DFT results

Within N12-SX, Ba2IrH5 (space group I4mm, tetragonal) is found to have a lowest ω_opt(Γ) (< 0 if imaginary) of 89.75 cm-1.
Ag4(SO4)Te (space group P2_13, cubic) was studied in DFT-r2SCAN, where its tellurium electric field gradient (Vzz) equals -13.7 ×10²¹ V/m², its asymmetry parameter η of the Te EFG tensor equals 0.00, its sulfur electric field gradient (Vzz) equals -0.84 ×10²¹ V/m², its asymmetry parameter η of the S EFG tensor equals 0.00, its unsigned quadrupole coupling constant (QCC) of S equals 1.40 MHz and its highest-frequency S NQR line equals 0.702 MHz.